Simulation summary

Within r2SCAN+rVV10, a film of oP$_{10}$-CrB$_{4}$(001) on perovskite YScO$_{3}$(110) (remark: this method failed a lab check: work of separation) is found to have a work per unit area to separate the interface into two free surfaces of 1.89 J m⁻².
Lu3Sb3TeO12 (P1) was studied in r2SCAN+rVV10 (remark: doubtful: it includes the strain energy of another functional's geometry), where its ΔH$_{mix}$ relative to Sb$_{6}$TeO$_{12}$ (R$\bar{3}$) and Lu$_{6}$TeO$_{12}$ (R$\bar{3}$) equals 38.46 meV/atom.
the β-(In$_{x}$Ga$_{1-x}$)$_{2}$O$_{3}$ (x = 0.125)/β-Al$_{x}$In$_{1-x}$GaO$_{3}$ (x = 0.75) interface, pseudomorphic on β-Ga$_{2}$O$_{3}$($\bar{2}$01) was studied in a dielectric-dependent hybrid + SOC (remark: this method failed a lab check: barrier for holes), where its valence band offset of β-In$_{0.25}$Ga$_{1.75}$O$_{3}$ with respect to β-Al$_{0.75}$In$_{0.25}$GaO$_{3}$ equals 0.096 eV.
LuPuO4 (P4/mmm) was studied in r²SCAN, where its spontaneous magnetization equals 0.48 T.
C4H5N (Pnma) was studied in r2SCAN+rVV10, where its E(VB) − E(VB−1) equals 0.00 eV.
Within r²SCAN, β-MoB2 (R-3m) is found to have a magnetization M of 0.00 Bohr magnetons per atom.
Within r²SCAN, S1 Se2 Zn3 (Cc) (T/K = 300) is found to have an a-axis κ$_{ph}$ within one 100 nm crystallite of 6.0 W m-1 K-1, a κ$_{L}$ along b in a single 100 nm grain of 5.3 W m-1 K-1 and a c-axis lattice thermal conductivity of a single 100 nm grain of 5.8 W m-1 K-1.
Within r²SCAN, Ni4 P4 V1 Zr4 (I4/m) is found to have an electric field gradient V$_{zz}$ at P of 2.53 ×10²¹ V/m² and an asymmetry parameter of the electric field gradient at P of 0.45.
Within r²SCAN, lead aluminate (Ama2) (T/K = 300) is found to have a cubic anharmonic force as a percentage of the harmonic force at classical thermal displacements of 15, a 100 × τ$_{4ph}$⁻¹/τ$_{total}$⁻¹ for heat-carrying modes of 22 and a coherence contribution to lattice thermal conductivity in percent of 16.
Within r2SCAN + SOC, electrons in Cd1 F6 Pd1 (R$\bar{3}$) is found to have a Seebeck coefficient at 300 K and a carrier concentration of 1e+18 cm⁻³ of -764 μV K⁻¹, a Seebeck coefficient at 300 K and a carrier concentration of 1e+19 cm⁻³ of -565 μV K⁻¹, a Seebeck coefficient at 300 K and a carrier concentration of 1e+20 cm⁻³ of -367 μV K⁻¹ and a Seebeck coefficient at 300 K and a carrier concentration of 1e+21 cm⁻³ of -175 μV K⁻¹.
Cu1 Ni1 Rh1 (P3m1) was studied in r2SCAN + SOC, where its magnetic hardness parameter κ equals 2.08, its upper limit of the energy product equals 34 kJ/m³ and its spin magnetization μ₀M equals 0.42 T.
Within Stillinger-Weber (force field), ordered Hg$_{0.5}$Zn$_{0.5}$Se$_{0.5}$Te$_{0.5}$ (I2$_{1}$2$_{1}$2$_{1}$) (under 8 GPa pressure) is found to have a lowest zone-center optical phonon frequency (negative if imaginary) of 66.48 cm^-1.